First-principles data

yttrium disulfide (YS2) in P2_1/c
functional: r2SCANh
unit cell volume: 242.0 Å³
number of atoms in the cell: 12
volume per atom: 20.16 Å³

LuAgS2 in I41md
functional: r2SCAN+rVV10
unit cell volume: 330.7 Å³
number of atoms in the cell: 16
volume per atom: 20.67 Å³

LaYMg2Ni8 in R3m
functional: r2SCAN meta-GGA
unit cell volume (hexagonal axes): 517.0 Å³
number of atoms in the cell: 36

NaBrF6 in C2/m
functional: r2SCAN+rVV10
unit cell volume (16 atoms): 220.3 Å³

Nb2Co2In in P4/mbm
functional: MACE-MPA-0 (machine-learned potential)
unit cell volume: 154.1 Å³
number of formula units Z: 2

Sc4InN5 in I4/m
functional: DFT (PBEsol)
unit cell volume: 229.5 Å³
number of atoms in the cell: 20

Cu2BeSiS4 in I-4
functional: r2SCAN+rVV10
unit cell volume: 262.4 Å³
number of atoms in the cell: 16

Nd2OsO5 in I4/m
functional: r2SCAN meta-GGA
unit cell volume (32 atoms): 462.4 Å³